At the r2SCAN+rVV10 level, Cs2ZnFeO4 (I-4, #82) shows a magnetic moment of 0.0 μB/atom.
According to HSE06+D3, ordered AlSb0.5As0.5 (Pmc2_1, #26) has a volume of 25 Å³/atom.
According to r2SCAN, TaMoC2 (P-3m1, #164) (remark: without LO-TO splitting) has a highest zone-center phonon of 647 cm-1.
According to GFN1-xTB (tight binding), a sheet of NbS2 (+3% uniaxial strain in its plane, at right angles to a shortest lattice vector, other dimensions held) has a calculated band gap of 0.0 eV.
At the HSE06 level, RbMn3O6 (C2/c, #15) shows a calculated least direct gap of 2.75 eV.
According to rev-vdW-DF2, a freestanding sheet of CuSnO2 (P4mm, #99) (2 layers) (remark: doubtful) has a cleavage energy of 0.3 J/m2.
At the r2SCAN+D3 level, Lu(NH3)I3 (Pm, #6) shows a volume of 26 Å³/atom.
According to rVV10, Ba2CuO2Cl (R-3m, #166) (+0.5% uniaxial strain along [0001]) has a calculated band gap of 2.3 eV.